DFT results

r²SCAN run on In3Te2Se (space group C2/m, monoclinic) finished: ρ_calc = 5.32 g cm⁻³, decomposition energy (negative if stable) = 19 meV per atom, crystal binding energy relative to isolated atoms = 2.90 eV/atom
HSE06 run on Y2MoSiO8 (space group I-4) finished: calculated min. direct gap = 3.86 eV, calculated SOC-corrected band gap = 3.72 eV